First-principles data

At the r2SCAN meta-GGA level, CuTcF7 (space group C2/c) shows an energy above hull (E_hull) of 0.0 meV per atom, an energy of cohesion of 3.95 eV per atom and a calculated density of 3.58 g/cc.
According to r2SCAN meta-GGA, Ba₃PuRe₂N₈ (space group #164) has an energy above hull (E_hull) of 0.0 meV per atom, an energy of cohesion of 5.51 eV per atom, a calculated density of 7.62 g/cc and a formation energy with SOC of -1.027 eV per atom.
According to r2SCAN+rVV10, Li₂Cu₂PaTe₄ (space group #12) has an energy above hull (E_hull) of 50 meV per atom, an energy of cohesion of 3.89 eV per atom, a calculated density of 6.42 g/cc and a formation energy with SOC of -0.734 eV per atom.
At the r2SCAN meta-GGA level, CdAlBO₄ (space group #82) shows an energy above hull (E_hull) of 15 meV per atom, an energy of cohesion of 5.66 eV per atom and a calculated density of 4.49 g/cc.
According to r2SCAN+U, SrLa3Ti4O12 (space group P1) has an energy above hull (E_hull) of 0.0 meV per atom and a calculated density of 5.92 g/cc.
According to r2SCAN+rVV10, ilmenite-type TlSbO₃ (space group #148) has an energy above hull (E_hull) of 0.0 meV per atom, an energy of cohesion of 4.17 eV per atom, a calculated density of 7.21 g/cc and a formation energy with SOC of -1.389 eV per atom.
Experimentally, LaF3 (P-3c1) has a cohesive energy of 6.13 eV per atom (heats of formation) and a density of 5.94 g/cm³ (given as specific gravity). According to r2SCAN meta-GGA, LaF₃ (space group #62) has an energy above hull (E_hull) of 12 meV per atom, an energy of cohesion of 6.14 eV per atom and a calculated density of 5.69 g/cc.
At the r2SCAN+U level, FeAl(BO₃)₂ (space group #148) shows an energy above hull (E_hull) of 5 meV per atom and a calculated density of 3.93 g/cc.
At the r2SCAN meta-GGA level, NaInCr₄S₈ (space group #216) shows an energy above hull (E_hull) of 8 meV per atom, an energy of cohesion of 3.99 eV per atom and a calculated density of 3.62 g/cc.
At the r2SCAN+rVV10 level, Rb₂NaLiO₂ (space group #72) shows an energy above hull (E_hull) of 38 meV per atom, an energy of cohesion of 3.07 eV per atom and a calculated density of 4.02 g/cc.
According to r2SCAN+rVV10, La₆SnP₄ (space group #63) has an energy above hull (E_hull) of 2 meV per atom, an energy of cohesion of 5.45 eV per atom, a calculated density of 5.40 g/cc and a formation energy with SOC of -1.546 eV per atom.
As measured, KFe2S3 (Cmcm) has a density of 3.1 g/cm³ (rasvumite). At the r2SCAN meta-GGA level, KFe₂S₃ (space group #63) shows an energy above hull (E_hull) of 0.0 meV per atom, an energy of cohesion of 4.08 eV per atom and a calculated density of 2.97 g/cc.
At the r2SCAN+U level, CaLaFeTiO₆ (space group #7) shows an energy above hull (E_hull) of 13 meV per atom and a calculated density of 5.35 g/cc.
At the r2SCAN meta-GGA level, RbLa₃F₁₀ (space group #225) shows an energy above hull (E_hull) of 30 meV per atom, an energy of cohesion of 5.79 eV per atom and a calculated density of 4.89 g/cc.
At the r2SCAN+U level, Eu₂FeSbO₇ (space group #74) shows an energy above hull (E_hull) of 0.0 meV per atom, a calculated density of 7.11 g/cc and a formation energy with SOC of -2.509 eV per atom.
According to r2SCAN+U, Cs₂PbCuF₆ (space group #139) has an energy above hull (E_hull) of 19 meV per atom, a calculated density of 5.91 g/cc and a formation energy with SOC of -2.514 eV per atom.
At the r2SCAN meta-GGA level, CsUTeO₆ (space group #74) shows an energy above hull (E_hull) of 0.0 meV per atom, an energy of cohesion of 5.13 eV per atom, a calculated density of 6.29 g/cc and a formation energy with SOC of -2.315 eV per atom.
At the r2SCAN+rVV10 level, PrSbTe (space group #129) (remark: 4f levels left out) shows an energy above hull (E_hull) of 0.0 meV per atom, a calculated density of 7.15 g/cc and a formation energy with SOC of -1.404 eV per atom.
According to r2SCAN+rVV10, Ba₃NbP₃O (space group #62) has an energy above hull (E_hull) of 0.0 meV per atom, an energy of cohesion of 5.05 eV per atom and a calculated density of 4.24 g/cc.
According to r2SCAN meta-GGA, Ag₂BeSiS₄ (space group #82) has an energy above hull (E_hull) of 0.0 meV per atom, an energy of cohesion of 3.91 eV per atom and a calculated density of 4.14 g/cc.
At the r2SCAN meta-GGA level, K₂OsNCl₅ (space group #62) shows an energy above hull (E_hull) of 79 meV per atom, an energy of cohesion of 3.58 eV per atom, a calculated density of 3.40 g/cc and a formation energy with SOC of -1.237 eV per atom.
At the r2SCAN+U+rVV10 level, MnMo₂Cl₁₀ (space group #2) shows an energy above hull (E_hull) of 15 meV per atom and a calculated density of 3.12 g/cc.
At the r2SCAN meta-GGA level, CsAcPtO3 (space group C2/m) shows an energy above hull (E_hull) of 30 meV per atom, an energy of cohesion of 5.17 eV per atom, a calculated density of 8.74 g/cc and a formation energy with SOC of -2.102 eV per atom.
According to r2SCAN+rVV10, CsK₂AgBr₄ (space group #63) has an energy above hull (E_hull) of 18 meV per atom, an energy of cohesion of 3.06 eV per atom and a calculated density of 3.71 g/cc.